Simulation summary

Bi3Sn2Cd2P [C2]; HSE06; computed band gap: 0.00 eV
Cs2Th2S5 [Cmce]; HSE06; computed band gap: 1.96 eV
Cd4SeS2Te [Cm]; LDA; computed band gap: 0.27 eV
Re2S3Te [Pm]; optPBE-vdW; computed band gap: 0.00 eV
Al2ZnNiIr2Ti3 [Amm2]; HSE06; computed band gap: 0.00 eV
LiN [Immm]; r2SCAN; computed band gap: 0.00 eV
PdHBr4 [C2/c]; HSE06; computed band gap: 0.25 eV
Co4PdPt3 [P-6m2], on the lattice of Co4Ni3Pd; PBEsol; computed band gap: 0.00 eV
CaSr5Br12 [C2/m]; HSE06; computed band gap: 5.52 eV
RuCoLa2O8 [P-1]; HSE06; computed band gap: 1.15 eV
IrSrF6 [R-3]; HSE06; computed band gap: 2.11 eV
HgAgKS2 [C2/m], (010) in-plane biaxial strain of +3%; HSE06; computed band gap: 1.18 eV